With GW (G₀W₀@r2SCAN), we obtain for Sr2Ru3O8 (C2/m) a quasi-particle pole strength at the valence band top of 0.67 and a quasi-particle pole strength at the conduction band bottom of 0.67.
Calculations on Ba1 Cu1 S3 Y1 (Cmcm, no. 63) with GW (G₀W₀@r2SCAN) yield a quasi-particle pole strength at the valence band top of 0.73 and a quasi-particle pole strength at the conduction band bottom of 0.80.